First-principles data

r2SCAN meta-GGA gives AgNa2RbO2 [Pnnm, orthorhombic] a convex hull distance ΔE_hull of 12 meV/atom, an E_coh per atom of 3.01 eV per atom and a theoretical density of 3.98 g/cm3.

r2SCAN+rVV10 predicts that C13H12O2 [P-1] has a convex hull distance ΔE_hull of 197 meV/atom, an E_coh per atom of 5.10 eV per atom and a theoretical density of 1.38 g/cm3.

r2SCAN+rVV10 predicts that Ga4Ba5Se10 [Fmm2, orthorhombic] has a convex hull distance ΔE_hull of 2 meV/atom, an E_coh per atom of 4.28 eV per atom and a theoretical density of 5.42 g/cm3.

r2SCAN+rVV10 gives C2H4Li2N2O6S [P21/c, monoclinic] a convex hull distance ΔE_hull of 139 meV/atom, an E_coh per atom of 4.52 eV per atom and a theoretical density of 2.07 g/cm3.

r2SCAN+rVV10 gives ErPm2Cs3Te6 [C2/m, monoclinic] (remark: 4f levels left out) a convex hull distance ΔE_hull of 2 meV/atom, a theoretical density of 5.65 g/cm3 and a ΔEf with SOC of -1.655 eV per atom.

r2SCAN+U+rVV10 gives MoRbCs2Br6 [Fm-3m, cubic] a convex hull distance ΔE_hull of 35 meV/atom and a theoretical density of 4.03 g/cm3.

r2SCAN meta-GGA gives Ag2MgC2O6 [C2/m, monoclinic] a convex hull distance ΔE_hull of 50 meV/atom, an E_coh per atom of 5.03 eV per atom and a theoretical density of 4.91 g/cm3.

r2SCAN+U gives VKHBP2O9 [P-1, triclinic] a convex hull distance ΔE_hull of 0.0 meV/atom and a theoretical density of 2.97 g/cm3.

r2SCAN meta-GGA predicts that Li2GeSeS2 [Cmc21] has a convex hull distance ΔE_hull of 0.0 meV/atom, an E_coh per atom of 3.57 eV per atom and a theoretical density of 2.95 g/cm3.

r2SCAN meta-GGA predicts that post-aragonite strontium carbonate has a convex hull distance ΔE_hull of 91 meV/atom, an E_coh per atom of 5.96 eV per atom and a theoretical density of 4.22 g/cm3. When SrCO3 (strontianite, Pnma) is measured, the density is 3.8 g/cm³ (specific gravity).

r2SCAN+rVV10 gives Ag2AtF·H2O [P21, monoclinic] a convex hull distance ΔE_hull of 0.0 meV/atom, a theoretical density of 6.82 g/cm3 and a ΔEf with SOC of -0.842 eV per atom.

r2SCAN+rVV10 gives Tl3PO3S [P63, hexagonal] a convex hull distance ΔE_hull of 44 meV/atom, an E_coh per atom of 4.15 eV per atom, a theoretical density of 6.93 g/cm3 and a ΔEf with SOC of -1.316 eV per atom.

r2SCAN+rVV10 predicts that C8H9F8N4NiP [C2/c] has a convex hull distance ΔE_hull of 179 meV/atom, an E_coh per atom of 4.70 eV per atom and a theoretical density of 2.34 g/cm3.

r2SCAN+U gives Co2CuF9 [C2, monoclinic] a convex hull distance ΔE_hull of 23 meV/atom and a theoretical density of 3.62 g/cm3.

r2SCAN+rVV10 gives (H3O)Cl·H2O [P21/c, monoclinic] a convex hull distance ΔE_hull of 2 meV/atom, an E_coh per atom of 3.35 eV per atom and a theoretical density of 1.59 g/cm3. Experiment gives it a density of 1.46 g/cm³ (solid).

r2SCAN meta-GGA predicts that Pd(SeO3)2 [P21/c] has a convex hull distance ΔE_hull of 0.0 meV/atom, an E_coh per atom of 3.60 eV per atom and a theoretical density of 4.61 g/cm3.

r2SCAN+rVV10 gives C8H5ClN2O2 [P21/c] a convex hull distance ΔE_hull of 342 meV/atom, an E_coh per atom of 5.16 eV per atom and a theoretical density of 1.73 g/cm3.

r2SCAN+rVV10 predicts that LaAg2LiCl6 [R3, rhombohedral] has a convex hull distance ΔE_hull of 75 meV/atom, an E_coh per atom of 3.77 eV per atom and a theoretical density of 3.90 g/cm3.

r2SCAN+U+rVV10 predicts that ThCu2RbCl8 [P-1, triclinic] has a convex hull distance ΔE_hull of 105 meV/atom, a theoretical density of 3.68 g/cm3 and a ΔEf with SOC of -1.646 eV per atom.

r2SCAN+rVV10 gives C14H8AgN3O3 [P-1, triclinic] a convex hull distance ΔE_hull of 514 meV/atom, an E_coh per atom of 5.15 eV per atom and a theoretical density of 1.96 g/cm3.

r2SCAN+U predicts that SnMn2NiO6 [P1, triclinic] has a convex hull distance ΔE_hull of 69 meV/atom, a theoretical density of 5.93 g/cm3 and a ΔEf with SOC of -1.784 eV per atom.

r2SCAN+rVV10 gives Tl2BrCl [P4/mmm] a convex hull distance ΔE_hull of 45 meV/atom, an E_coh per atom of 2.91 eV per atom, a theoretical density of 6.36 g/cm3 and a ΔEf with SOC of -0.953 eV per atom.

r2SCAN+rVV10 gives C2H6AlBr3Te [Pbcm] a convex hull distance ΔE_hull of 56 meV/atom, an E_coh per atom of 3.56 eV per atom, a theoretical density of 3.07 g/cm3 and a ΔEf with SOC of -0.473 eV per atom.

r2SCAN meta-GGA gives ordered Na0.5Li0.5CuF4 [I422, tetragonal] a convex hull distance ΔE_hull of 65 meV/atom, an E_coh per atom of 3.56 eV per atom and a theoretical density of 3.81 g/cm3.